DFT results

compound & symmetry & theory & result \\
\hline
Sr$_{3}$MnBr$_{8}$ & C222 & r2SCAN+U+rVV10 & avg. Bader vol. (Sr) 19.5 Å3; avg. Bader vol. (Mn) 12.6 Å3; avg. Bader vol. (Br) 43.6 Å3 \\
BaSr$_{4}$Ir & C2/m & r²SCAN & avg. Bader vol. (Ba) 62.5 Å3; avg. Bader vol. (Sr) 43.1 Å3; avg. Bader vol. (Ir) 51.0 Å3 \\
ZrNi$_{9}$Sn$_{2}$ & P4/mmm & r²SCAN & avg. Bader vol. (Zr) 11.9 Å3; avg. Bader vol. (Ni) 12.2 Å3; avg. Bader vol. (Sn) 14.8 Å3 \\
Mg$_{5}$Ag$_{2}$ & C2/c & r²SCAN & avg. Bader vol. (Mg) 9.0 Å3; avg. Bader vol. (Ag) 47.2 Å3 \\
Ag$_{2}$VF$_{7}$ & C2/c & r²SCAN & avg. Bader vol. (Ag) 19.2 Å3; avg. Bader vol. (V) 5.8 Å3; avg. Bader vol. (F) 13.5 Å3 \\
Cr$_2$MoV & Fm$\bar{3}$m & r²SCAN & avg. Bader vol. (V) 10.9 Å3; avg. Bader vol. (Mo) 17.1 Å3; avg. Bader vol. (Cr) 12.4 Å3 \\
GaAlN2 & P3m1 & r²SCAN & avg. Bader vol. (Ga) 9.0 Å3; avg. Bader vol. (Al) 3.9 Å3; avg. Bader vol. (N) 15.4 Å3 \\
Tl$_{2}$OsO$_{2}$F$_{4}$ & C2/m & r²SCAN & avg. Bader vol. (Tl) 26.5 Å3; avg. Bader vol. (Os) 10.3 Å3; avg. Bader vol. (O) 14.7 Å3; avg. Bader vol. (F) 13.6 Å3 \\